Simulation summary

Calculations on Zr at the Nd position in Sc2NdNa3Te6 [C2/m] (optimal growth conditions for forming the defect) with r2SCAN+rVV10 with HSE06 band edges yield a formation energy for EF in the middle of the band gap of -0.17 eV.
Calculations on Ru2HoGe2 [I4/mmm] with DFT-r2SCAN yield a plasma frequency of 4.40 eV, an RMS Fermi velocity of 5.63 ×10⁵ m/s, an electrical resistivity times electron MFP of 15.0 ×10⁻¹⁶ Ω m², a minimum plasma frequency of 3.83 eV, a maximum Drude plasma frequency of 5.37 eV and a resistivity scaling figure of merit ρλ for the best axis of 10.5 ×10⁻¹⁶ Ω m².
With DFT-r2SCAN, we obtain for ScAuAg [I4mm] (+1% uniaxial strain along [110]) an average volume per atom of 18.5 Å³/atom.
With DFT-r2SCAN, we obtain for KCsS [P4_2/mmc] a min. optical phonon freq. at Γ (imag. as negative) of 49.52 1/cm.
Calculations on Cd4Te3Se [R3m] with DFT-r2SCAN (remark: signs depend on the cell's orientation) yield a second-order non-linear optical coefficient d33 of -83.2 pm/V, a second-order non-linear optical coefficient d22 of -46.6 pm/V and a second-order non-linear optical coefficient d31 of 26.8 pm/V.
Calculations on the (011) facet of Pd14MnLiS16 [Cm] with DFT-r2SCAN yield a surface energy of 0.81 J/m².
Calculations on In2ZnSeS3 [P1] with r2SCAN+rVV10 shifted to the HSE06 gap yield a principal index of refraction at λ = 589 nm with vibration direction 50° from c of 2.58, a refractive index at 589 nm in a direction 38° from the a axis of 2.61 and a principal index of refraction at λ = 589 nm with vibration direction 40° from c of 2.64.
With DFT-r2SCAN, we obtain for SnPd6Ti [P4/mmm] a ratio of absorption cross-section to particle volume for a small sphere suspended in water at wavelengths of 400 to 700 nm of 10 μm²/μm³ and a ratio of absorption cross-section to particle volume for a small sphere suspended in water at wavelengths of 700 to 1350 nm of 2.8 μm²/μm³.
Calculations on CoNiLiF6 [P4_2nm] with r2SCAN+U yield an E_f of -2.45 eV/atom.
With an estimate of Ce³⁺'s light (r2SCAN+U ΔSCF and a learned potential's force constants), we obtain for Al2CaLi2O2N2 [P4_2/m] an estimated Ce³⁺ Stokes shift of 0.19 eV and an est. emission FWHM per band (Ce³⁺ doublet, 300 K) of 178 meV.
Calculations on Ta at the Zn position in stannite ZnCu2GeTe4 (1 in every 4 substituted) with DFT-r2SCAN yield a unit-cell parameter a of 6.079 Å, a unit cell dimension c of 12.01 Å, a mean dopant-site bond length (CN = 4) of 2.633 Å and a ΔV_atom/V_atom of 1.928 %.
With DFT-r2SCAN, we obtain for InGaN2 [Pmc21] a maximum thickness-shear electromechanical coupling coefficient k² of 4.3 %, a maximum e31,f of 0.90 C/m2 and a maximum energy harvesting figure of merit of 7.2 GPa.
Calculations on FeBi4S7 [C2/m] with DFT-r2SCAN yield an average atomic basin volume of bismuth from Bader analysis of 22.5 Å3, an average atomic basin volume of iron from Bader analysis of 12.1 Å3 and an average atomic basin volume of sulfur from Bader analysis of 27.4 Å3.
With DFT-r2SCAN, we obtain for LuCr2Si2 [I4/mmm] a real dielectric function ε1(633 nm) of 6.9 and a dielectric loss factor ε″ at 633 nm wavelength of 28.
Calculations on n-type carriers in 4H-aluminum nitride with HSE06+SOC yield a maximum PF/τ at 300 K of 8.2 ×10¹⁰ W/(m K² s), a maximum PF/τ at 600 K of 23 ×10¹⁰ W/(m K² s) and a maximum PF/τ at 900 K of 48 ×10¹⁰ W/(m K² s).
Calculations on VTaNb [Imma] ([100]–[001] shear strain: +4.5%) with DFT-r2SCAN yield a mean nearest-neighbour distance of 2.701 Å, a shortest Nb–neighbor distance in the first coordination shell of 2.975 Å and a longest center-to-vertex distance in the Nb coordination polyhedron of 3.263 Å.